Calculated properties

crystal & symmetry & method & result \\
\hline
monoclinic Sc$_{2}$Rh$_{4}$Ga$_{3}$ & C2/m, #12 & r2SCAN & free-carrier plasma energy without interband screening 3.39 eV; minimum unscreened ħω_p over polarizations 3.26 eV; ħω of the lowest plasmon 14.56 eV; localized surface plasmon resonance quality factor −ε$_{1}$/ε$_{2}$ at 633 nm 0.01; solar absorptance of an opaque sample 46 %; VLT (10 nm film) 27 % \\
YMg7Ag5 & Imm2 & r2SCAN & free-carrier plasma energy without interband screening 4.35 eV; minimum unscreened ħω_p over polarizations 4.27 eV; ħω of the lowest plasmon 9.27 eV; localized surface plasmon resonance quality factor −ε$_{1}$/ε$_{2}$ at 633 nm 1.5; solar absorptance of an opaque sample 23 %; VLT (10 nm film) 39 % \\
orthorhombic Y$_{5}$ScAg$_{6}$ & Cmmm, #65 & r2SCAN & free-carrier plasma energy without interband screening 4.61 eV; ħω of the lowest plasmon 11.38 eV; localized surface plasmon resonance quality factor −ε$_{1}$/ε$_{2}$ at 633 nm 0.60; solar absorptance of an opaque sample 39 %; VLT (10 nm film) 53 %; width of the photon-energy range with hyperbolic dispersion 0.00 eV \\
rhombohedral FeRh$_{4}$Ge$_{2}$ & R$\bar{3}$m, #166 & r2SCAN & free-carrier plasma energy without interband screening 4.00 eV; minimum unscreened ħω_p over polarizations 3.79 eV; ħω of the lowest plasmon 20.18 eV; solar absorptance of an opaque sample 45 %; VLT (10 nm film) 19 %; width of the photon-energy range with hyperbolic dispersion 0.00 eV \\
rhombohedral Mg$_{2}$Pt$_{3}$Ge$_{2}$ & R3m, #160 & r2SCAN & free-carrier plasma energy without interband screening 4.21 eV; minimum unscreened ħω_p over polarizations 3.87 eV; ħω of the lowest plasmon 17.00 eV; localized surface plasmon resonance quality factor −ε$_{1}$/ε$_{2}$ at 633 nm 0.46; solar absorptance of an opaque sample 40 %; VLT (10 nm film) 32 % \\
hexagonal Sr$_{2}$NiCuSb$_{2}$ & P$\bar{6}$m2, #187 & r2SCAN+rVV10 & free-carrier plasma energy without interband screening 3.12 eV; minimum unscreened ħω_p over polarizations 0.53 eV; ħω of the lowest plasmon 12.36 eV; solar absorptance of an opaque sample 60 %; VLT (10 nm film) 44 %; width of the photon-energy range with hyperbolic dispersion 0.18 eV \\
tetragonal La$_{2}$Rh$_{4}$CuGa$_{3}$ & P$\bar{4}$m2, #115 & r2SCAN & free-carrier plasma energy without interband screening 3.04 eV; minimum unscreened ħω_p over polarizations 2.04 eV; ħω of the lowest plasmon 13.02 eV; localized surface plasmon resonance quality factor −ε$_{1}$/ε$_{2}$ at 633 nm 0.06; solar absorptance of an opaque sample 41 %; VLT (10 nm film) 22 % \\
orthorhombic Ba$_{3}$Ag$_{3}$In$_{8}$ & Immm, #71 & r2SCAN & free-carrier plasma energy without interband screening 3.28 eV; minimum unscreened ħω_p over polarizations 2.99 eV; ħω of the lowest plasmon 10.15 eV; localized surface plasmon resonance quality factor −ε$_{1}$/ε$_{2}$ at 633 nm 0.24; solar absorptance of an opaque sample 39 %; VLT (10 nm film) 21 % \\
trigonal PdPt$_{3}$Ag$_{2}$ & P$\bar{3}$m1, #164 & r2SCAN & free-carrier plasma energy without interband screening 6.45 eV; minimum unscreened ħω_p over polarizations 3.86 eV; localized surface plasmon resonance quality factor −ε$_{1}$/ε$_{2}$ at 633 nm 0.77; solar absorptance of an opaque sample 28 %; VLT (10 nm film) 26 %; width of the photon-energy range with hyperbolic dispersion 0.00 eV \\
orthorhombic Y$_{6}$Ir$_{5}$Ag & Immm, #71 & r2SCAN & free-carrier plasma energy without interband screening 4.23 eV; minimum unscreened ħω_p over polarizations 3.53 eV; ħω of the lowest plasmon 10.76 eV; localized surface plasmon resonance quality factor −ε$_{1}$/ε$_{2}$ at 633 nm 0.57; solar absorptance of an opaque sample 38 %; VLT (10 nm film) 44 % \\
tetragonal DyRuAsO & P4/nmm, #129 & r2SCAN & free-carrier plasma energy without interband screening 2.83 eV; minimum unscreened ħω_p over polarizations 0.42 eV; ħω of the lowest plasmon 17.00 eV; solar absorptance of an opaque sample 60 %; VLT (10 nm film) 25 %; width of the photon-energy range with hyperbolic dispersion 0.35 eV \\
Ti2Pt9Zn & P4/mmm & r2SCAN & free-carrier plasma energy without interband screening 3.61 eV; minimum unscreened ħω_p over polarizations 3.51 eV; ħω of the lowest plasmon 21.71 eV; solar absorptance of an opaque sample 38 %; VLT (10 nm film) 8 %; width of the photon-energy range with hyperbolic dispersion 0.00 eV \\
monoclinic CuTeSe$_{4}$ & P2/c, #13 & r2SCAN+rVV10 & free-carrier plasma energy without interband screening 1.89 eV; minimum unscreened ħω_p over polarizations 1.67 eV; ħω of the lowest plasmon 19.14 eV; solar absorptance of an opaque sample 53 %; VLT (10 nm film) 28 %; width of the photon-energy range with hyperbolic dispersion 0.00 eV \\
rhombohedral Ca$_{2}$Cu$_{15}$Ag$_{2}$ & R$\bar{3}$m, #166 & r2SCAN & free-carrier plasma energy without interband screening 5.72 eV; minimum unscreened ħω_p over polarizations 5.30 eV; ħω of the lowest plasmon 7.79 eV; localized surface plasmon resonance quality factor −ε$_{1}$/ε$_{2}$ at 633 nm 1.3; solar absorptance of an opaque sample 24 %; VLT (10 nm film) 39 % \\
tetragonal Mg$_{3}$Zn$_{2}$Sn & P4/mmm, #123 & r2SCAN & free-carrier plasma energy without interband screening 8.74 eV; minimum unscreened ħω_p over polarizations 7.74 eV; ħω of the lowest plasmon 12.28 eV; localized surface plasmon resonance quality factor −ε$_{1}$/ε$_{2}$ at 633 nm 1.3; solar absorptance of an opaque sample 15 %; VLT (10 nm film) 18 % \\
orthorhombic Rh$_{2}$IrIn$_{3}$ & Cmmm, #65 & r2SCAN & free-carrier plasma energy without interband screening 4.29 eV; minimum unscreened ħω_p over polarizations 4.05 eV; ħω of the lowest plasmon 12.81 eV; solar absorptance of an opaque sample 46 %; VLT (10 nm film) 31 %; width of the photon-energy range with hyperbolic dispersion 0.00 eV \\
cubic Zn$_{13}$Al$_{16}$ & I$\bar{4}$3m, #217 & r2SCAN & free-carrier plasma energy without interband screening 5.66 eV; ħω of the lowest plasmon 14.36 eV; localized surface plasmon resonance quality factor −ε$_{1}$/ε$_{2}$ at 633 nm 2.0; solar absorptance of an opaque sample 11 %; VLT (10 nm film) 8 %; interband ε$_{2}$ averaged over 800–2500 nm 137 \\
triclinic RhInGa$_{3}$ & P1, #1 & r2SCAN & free-carrier plasma energy without interband screening 4.00 eV; minimum unscreened ħω_p over polarizations 2.79 eV; ħω of the lowest plasmon 13.93 eV; localized surface plasmon resonance quality factor −ε$_{1}$/ε$_{2}$ at 633 nm 0.22; solar absorptance of an opaque sample 37 %; VLT (10 nm film) 20 % \\
HfTiMoCu & F-43m & r2SCAN & free-carrier plasma energy without interband screening 4.50 eV; ħω of the lowest plasmon 14.79 eV; localized surface plasmon resonance quality factor −ε$_{1}$/ε$_{2}$ at 633 nm 0.14; solar absorptance of an opaque sample 38 %; VLT (10 nm film) 21 %; interband ε$_{2}$ averaged over 800–2500 nm 52 \\
rhombohedral Sr$_{2}$CaPd$_{7}$B$_{2}$ & R$\bar{3}$m, #166 & r2SCAN & free-carrier plasma energy without interband screening 2.72 eV; minimum unscreened ħω_p over polarizations 2.11 eV; ħω of the lowest plasmon 9.61 eV; localized surface plasmon resonance quality factor −ε$_{1}$/ε$_{2}$ at 633 nm 0.02; solar absorptance of an opaque sample 43 %; VLT (10 nm film) 29 % \\
tetragonal TiVAl$_{2}$ & P4/mmm, #123 & r2SCAN & free-carrier plasma energy without interband screening 3.30 eV; minimum unscreened ħω_p over polarizations 2.98 eV; ħω of the lowest plasmon 16.46 eV; solar absorptance of an opaque sample 44 %; VLT (10 nm film) 22 %; width of the photon-energy range with hyperbolic dispersion 0.00 eV \\
Mg5AgAu4 & P4/mmm & r2SCAN & free-carrier plasma energy without interband screening 8.30 eV; minimum unscreened ħω_p over polarizations 8.19 eV; ħω of the lowest plasmon 7.71 eV; localized surface plasmon resonance quality factor −ε$_{1}$/ε$_{2}$ at 633 nm 1.9; solar absorptance of an opaque sample 14 %; VLT (10 nm film) 23 % \\
La2Cu4AlGe3 & P-4m2 & r2SCAN & free-carrier plasma energy without interband screening 4.49 eV; minimum unscreened ħω_p over polarizations 3.53 eV; ħω of the lowest plasmon 14.64 eV; solar absorptance of an opaque sample 44 %; VLT (10 nm film) 26 %; width of the photon-energy range with hyperbolic dispersion 0.00 eV \\
hexagonal Ta$_{3}$CrB$_{8}$ & P6/mmm, #191 & r2SCAN & free-carrier plasma energy without interband screening 5.41 eV; minimum unscreened ħω_p over polarizations 4.08 eV; localized surface plasmon resonance quality factor −ε$_{1}$/ε$_{2}$ at 633 nm 0.60; solar absorptance of an opaque sample 31 %; VLT (10 nm film) 23 %; width of the photon-energy range with hyperbolic dispersion 0.00 eV \\
La2MgAg3Zn4 & P-4m2 & r2SCAN & free-carrier plasma energy without interband screening 5.03 eV; minimum unscreened ħω_p over polarizations 4.31 eV; ħω of the lowest plasmon 11.24 eV; localized surface plasmon resonance quality factor −ε$_{1}$/ε$_{2}$ at 633 nm 0.60; solar absorptance of an opaque sample 30 %; VLT (10 nm film) 35 % \\
Sr3Pd4Al7 & C2/m & r2SCAN & free-carrier plasma energy without interband screening 3.63 eV; minimum unscreened ħω_p over polarizations 2.85 eV; ħω of the lowest plasmon 12.51 eV; localized surface plasmon resonance quality factor −ε$_{1}$/ε$_{2}$ at 633 nm 0.50; solar absorptance of an opaque sample 37 %; VLT (10 nm film) 38 % \\
monoclinic Sc$_{2}$Hf$_{3}$NbN$_{6}$ & C2/m, #12 & r2SCAN & free-carrier plasma energy without interband screening 4.52 eV; minimum unscreened ħω_p over polarizations 3.29 eV; ħω of the lowest plasmon 3.04 eV; width of the transparency window above the plasmon 0.00 eV; localized surface plasmon resonance quality factor −ε$_{1}$/ε$_{2}$ at 633 nm 2.3; solar absorptance of an opaque sample 26 % \\
orthorhombic MgTi & Cmme, #67 & r2SCAN & free-carrier plasma energy without interband screening 3.55 eV; minimum unscreened ħω_p over polarizations 2.62 eV; ħω of the lowest plasmon 12.45 eV; localized surface plasmon resonance quality factor −ε$_{1}$/ε$_{2}$ at 633 nm 0.05; solar absorptance of an opaque sample 36 %; VLT (10 nm film) 14 % \\
tetragonal Ba$_{5}$Au$_{4}$Zn & P4/mmm, #123 & r2SCAN & free-carrier plasma energy without interband screening 4.26 eV; minimum unscreened ħω_p over polarizations 4.17 eV; ħω of the lowest plasmon 2.89 eV; width of the transparency window above the plasmon 0.00 eV; localized surface plasmon resonance quality factor −ε$_{1}$/ε$_{2}$ at 633 nm 0.47; solar absorptance of an opaque sample 44 % \\
La2YSn7 & Cmmm & r2SCAN & free-carrier plasma energy without interband screening 3.58 eV; minimum unscreened ħω_p over polarizations 1.93 eV; ħω of the lowest plasmon 13.35 eV; localized surface plasmon resonance quality factor −ε$_{1}$/ε$_{2}$ at 633 nm 0.15; solar absorptance of an opaque sample 36 %; VLT (10 nm film) 20 % \\
tetragonal Zr$_{3}$Pd$_{2}$In & P4/mmm, #123 & r2SCAN & free-carrier plasma energy without interband screening 4.24 eV; minimum unscreened ħω_p over polarizations 3.69 eV; ħω of the lowest plasmon 12.09 eV; localized surface plasmon resonance quality factor −ε$_{1}$/ε$_{2}$ at 633 nm 0.29; solar absorptance of an opaque sample 40 %; VLT (10 nm film) 34 % \\
tetragonal La$_{2}$Zn$_{4}$AlSi$_{3}$ & P$\bar{4}$m2, #115 & r2SCAN & free-carrier plasma energy without interband screening 4.05 eV; minimum unscreened ħω_p over polarizations 3.13 eV; ħω of the lowest plasmon 14.14 eV; solar absorptance of an opaque sample 41 %; VLT (10 nm film) 18 %; width of the photon-energy range with hyperbolic dispersion 0.00 eV \\